## Ca3Na2Si3O10 (space group C2/c, No. 15)
r²SCAN results
nearest neighbours (Si–O): 1.61 Å
nearest neighbours (Ca–O): 2.30 Å
nearest neighbours (Na–O): 2.32 Å

## TaCu (space group Pmmn)
r²SCAN results
nearest neighbours (Cu–Cu): 2.61 Å
nearest neighbours (Ta–Cu): 2.66 Å

## Sc2Y2CSb2 (space group I4/mmm, No. 139)
r²SCAN results
nearest neighbours (Sc–C): 2.24 Å
nearest neighbours (Y–C): 2.53 Å
nearest neighbours (Sc–Sb): 3.12 Å

## InNdCs2Cl6 (space group P21/c, No. 14)
r2SCAN+rVV10 results
nearest neighbours (Nd–Cl): 2.73 Å
nearest neighbours (In–Cl): 3.07 Å
nearest neighbours (Cs–Cl): 3.45 Å

## Sn2IrSr2 (space group C2/m, No. 12)
r²SCAN results
nearest neighbours (Ir–Sn): 2.66 Å
nearest neighbours (Sr–Ir): 3.29 Å
nearest neighbours (Sr–Sn): 3.37 Å

## PaTlCs2F8 (space group I-4m2, No. 119)
r²SCAN results
nearest neighbours (Pa–F): 2.22 Å
nearest neighbours (Tl–F): 2.91 Å
nearest neighbours (Cs–F): 2.95 Å

## Sr4AgGa3 (space group Pmm2)
r²SCAN results
nearest neighbours (Ag–Ga): 2.62 Å
nearest neighbours (Ga–Ga): 2.64 Å
nearest neighbours (Sr–Ga): 3.33 Å
nearest neighbours (Sr–Ag): 3.36 Å

## Ba3La3Cu6O14 (space group Fmm2)
r²SCAN results
nearest neighbours (Cu–O): 1.84 Å
nearest neighbours (La–O): 2.47 Å
nearest neighbours (Ba–O): 2.76 Å

## Pt8Ni2Ta (space group C2/m, No. 12)
r²SCAN results
nearest neighbours (Ni–Pt): 2.64 Å
nearest neighbours (Pt–Pt): 2.70 Å
nearest neighbours (Ta–Pt): 2.73 Å

## V2MnSe4 (space group C2/m, No. 12)
r²SCAN results
nearest neighbours (V–Se): 2.47 Å
nearest neighbours (Mn–Se): 2.64 Å

## MnLiFrSe2 (space group I-4m2, No. 119)
r2SCAN+rVV10 results
nearest neighbours (Li–Se): 2.55 Å
nearest neighbours (Mn–Se): 2.55 Å
nearest neighbours (Fr–Se): 3.80 Å

## Ga2ZnSr8 (space group C2/m, No. 12)
r²SCAN results
nearest neighbours (Sr–Ga): 3.22 Å
nearest neighbours (Sr–Zn): 3.42 Å

## PdEuGe (space group P21/c, No. 14)
r²SCAN results
nearest neighbours (Pd–Ge): 2.45 Å
nearest neighbours (Eu–Pd): 3.03 Å

## ScV2O6 (space group Cm)
r2SCAN+U results
nearest neighbours (V–O): 1.66 Å
nearest neighbours (Sc–O): 2.03 Å

## Sn2IrZr6 (space group P-62m, No. 189)
r²SCAN results
nearest neighbours (Zr–Ir): 2.68 Å
nearest neighbours (Zr–Sn): 3.03 Å

## ordered ZrZnGa0.5Al0.5 (space group P-6m2, No. 187)
r²SCAN results
nearest neighbours (Zn–Al): 2.48 Å
nearest neighbours (Zn–Ga): 2.48 Å
nearest neighbours (Zr–Zn): 2.96 Å

## Sc13Os3Br16 (space group Pnnm)
r2SCAN+rVV10 results
nearest neighbours (Sc–Os): 2.63 Å
nearest neighbours (Sc–Br): 2.67 Å

## In6I5Cl (space group C2/m)
r2SCAN+rVV10 results
nearest neighbours (In–Cl): 3.11 Å
nearest neighbours (In–I): 3.28 Å

## FeCaAsF (space group P4/nmm, No. 129)
r²SCAN results
nearest neighbours (Ca–F): 2.34 Å
nearest neighbours (Fe–As): 2.43 Å

## V6RhPt (space group Pm-3)
r²SCAN results
nearest neighbours (V–V): 2.37 Å
nearest neighbours (V–Rh): 2.66 Å
nearest neighbours (V–Pt): 2.67 Å

## Sc2AgKBr8 (space group P2/m, No. 10)
r2SCAN+rVV10 results
nearest neighbours (Sc–Br): 2.59 Å
nearest neighbours (Ag–Br): 2.82 Å
nearest neighbours (K–Br): 3.04 Å

## EuSbF8 (space group P21/m, No. 11)
r²SCAN results
nearest neighbours (Sb–F): 1.85 Å
nearest neighbours (Eu–F): 2.22 Å

## ZnNi14Ti (space group P4/mmm, No. 123)
r²SCAN results
nearest neighbours (Ni–Ni): 2.45 Å
nearest neighbours (Ni–Zn): 2.49 Å
nearest neighbours (Ti–Ni): 2.49 Å

## Ti4Fe2In5 (space group P2/m)
r²SCAN results
nearest neighbours (Ti–Fe): 2.47 Å
nearest neighbours (Fe–In): 2.76 Å
nearest neighbours (In–In): 2.95 Å